First-principles data

Q: What does GGA-PBEsol give for Sc2In2AlN5 (R3m)?
A: The bulk modulus B is 205 GPa.

Q: What does r²SCAN give for Ti<sub>5</sub>FeN<sub>6</sub> (C2/m)?
A: The bulk modulus B is 284 GPa.

Q: What does r²SCAN give for Zr<sub>5</sub>C<sub>4</sub>O (R-3m)?
A: The bulk modulus B is 218 GPa.

Q: What does PET-OMat-S (machine-learned potential) give for Zn<sub>4</sub>Pt<sub>5</sub>W (P4/mmm)?
A: The bulk modulus B is 184 GPa.

Task: estimate the r2SCAN+rVV10 result for C12H17NOZn (P-1).
Answer: bulk modulus B 11 GPa

Task: estimate the PET-OMat-S (machine-learned potential) result for Ni<sub>3</sub>Pt<sub>5</sub>Ir (P31m).
Answer: bulk modulus B 230 GPa

Task: estimate the r2SCAN+rVV10 result for Mn<sub>6</sub>GePo<sub>4</sub> (P4/n).
Answer: bulk modulus B 28 GPa

Task: estimate the MACE-MPA-0+D3(BJ) (machine-learned potential) result for InGa5Sb6 (P3m1).
Answer: bulk modulus B 52 GPa

Q: What does r2SCAN+rVV10 give for Sr6SeS5 (C2/m)?
A: The bulk modulus B is 53 GPa.

Q: What does r²SCAN give for Ag3SnF7 (Cm)?
A: The bulk modulus B is 60 GPa.

Q: What does r²SCAN give for SrGa<sub>2</sub> (strontium digallide) (P6/mmm)?
A: The bulk modulus B is 48 GPa.

Q: What does r²SCAN give for Ir<sub>3</sub>Zr<sub>2</sub>Si<sub>5</sub> (Ibam)?
A: The bulk modulus B is 200 GPa.